DFT results

At the DFT (r2SCAN) level, intermetallic Ba2Pd2Al (space group C2/c) shows a lightness in the CIE L*a*b* color space of 78, an a* coordinate in CIELAB color space of 1, a b* (CIELAB color) of 7 and a C*_ab of 7.
According to r2SCAN+rVV10 with HSE06 band edges, the Li3TaO4(001)/NbRuSb(100) heterojunction has a valence band offset E_v(Li3TaO4) − E_v(NbRuSb) of -2.84 eV and a conduction band offset E_c(Li3TaO4) − E_c(NbRuSb) of 2.32 eV.